Simulation summary

SnSiO4 in Cmmm, No. 65 | r2SCAN meta-GGA | conventional cell volume 118.3 Å³ | number of formula units Z 2